Calculated properties

We ran HISS on NbW4 (I4/m, #87) and found that its cell volume V (10 atoms) is 160.6 Å³ and its volume per atom is 16.06 Å³.
We ran r2SCAN on IrCuZn3 (C2/m, #12) and found that its cell volume V is 266.2 Å³, its number of formula units Z is 4 and its volume per atom is 13.31 Å³.
We ran PBE on Pb2HfTiO6 (P4/mmm, #123) and found that its cell volume V is 134.3 Å³, its number of atoms in the cell is 10 and its volume per atom is 13.43 Å³.
We ran HSE06 on ZrTa2N (P4/nmm, #129) and found that its cell volume V is 122.7 Å³ and its number of formula units Z is 2.
We ran r2SCAN on CaNi3Sn2 (P63/mmc) and found that its cell volume V is 219.5 Å³ and its number of formula units Z is 2.
When Rb2CrO3 (Cmcm, #63) is calculated with r2SCAN+U, the cell volume V (Z = 4) is 477.1 Å³.
When Y2AlN3 (R3) is calculated with SevenNet-l3i5 (machine-learned potential), the cell volume V (hexagonal axes) is 555.4 Å³ and the number of atoms in the cell is 36.
When BiW2O7 (P-1) is calculated with r2SCAN+U, the cell volume V (Z = 2) is 266.0 Å³.
We ran PBEsol on IrRhCdPb (F-43m, #216) and found that its cell volume V (16 atoms) is 273.9 Å³.
When Sr4O3 (P-43m) is calculated with BEEF-vdW, the cell volume V is 191.3 Å³, the number of formula units Z is 1 and the volume per atom is 27.34 Å³.
We ran r2SCAN+U on Cu2ZnPtO4 (Cmmm) and found that its cell volume V (Z = 2) is 185.0 Å³.
We ran r2SCAN on NaWO2N (P4mm, #99) and found that its cell volume V (Z = 1) is 62.70 Å³ and its volume per atom is 12.54 Å³.
We ran PBEsol on 4H-ZnS (P63mc) and found that its cell volume V is 153.4 Å³, its number of atoms in the cell is 8 and its volume per atom is 19.18 Å³.
We ran r2SCAN on Rb2WO4 (C2/m) and found that its cell volume V (28 atoms) is 572.0 Å³.
When Sn3S4Se2 (C2/m) is calculated with vdW-DF-C09, the cell volume V (18 atoms) is 433.2 Å³.
When SrCaZr2O6 (P4/mmm, #123) is calculated with PBEsol, the cell volume V is 139.2 Å³ and the number of formula units Z is 1.
When Nb4SiC3 (P6_3/mmc, #194) is calculated with PBEsol, the cell volume V (16 atoms) is 197.4 Å³.
We ran r2SCAN+rVV10 on Ba3Ag2C6S4 (R-3m, #166) and found that its cell volume V (hexagonal axes, Z = 3) is 898.2 Å³.
We ran r2SCAN+rVV10 on Sn2Br3Cl3 (R3) and found that its cell volume V (hexagonal axes) is 702.2 Å³ and its number of formula units Z is 3.
When Ni3In (P63/mmc) is calculated with CHGNet 0.3.0 (machine-learned potential), the cell volume V (Z = 2) is 104.1 Å³ and the volume per atom is 13.02 Å³.
When V2SnGe (Pmmm, #47) is calculated with PET-OMat-S (machine-learned potential), the cell volume V is 65.41 Å³ and the number of formula units Z is 1.
We ran r2SCAN+rVV10 on SnCl4·2H2O (Pbcn) and found that its cell volume V (Z = 4) is 719.0 Å³.
When MoCu2 (I4/mmm) is calculated with PBEsol, the cell volume V is 76.05 Å³ and the number of atoms in the cell is 6.
We ran PBEsol on FeP2 (I4/mcm, #140) and found that its cell volume V (Z = 4) is 138.8 Å³.
We ran r2SCAN on CaY2TiP4 (P2/m, #10) and found that its cell volume V (Z = 1) is 168.5 Å³.
When Al3P2As (Imm2, #44) is calculated with PBEsol, the cell volume V is 255.0 Å³ and the number of atoms in the cell is 12.
We ran PBEsol on SnSi3C4 (Cm, #8) and found that its cell volume V is 186.1 Å³, its number of formula units Z is 2 and its volume per atom is 11.63 Å³.
When RhNi4 (I4/m) is calculated with PBEsol, the cell volume V (10 atoms) is 111.2 Å³.
We ran PBE on LiNi2P2 (I4/mmm, #139) and found that its cell volume V is 130.9 Å³ and its number of formula units Z is 2.
When 1T-HfSe2 (P-3m1) is calculated with r2SCAN+rVV10, the cell volume V (Z = 1) is 75.61 Å³.
When Li4CrFe3O8 (P2/m, #10) is calculated with rigid-ion Morse (force field), the cell volume V is 137.8 Å³ and the number of atoms in the cell is 16.
We ran r2SCAN+rVV10 on Ba3Mo2O9 (R-3c, #167) and found that its cell volume V (hexagonal axes, 84 atoms) is 1214 Å³.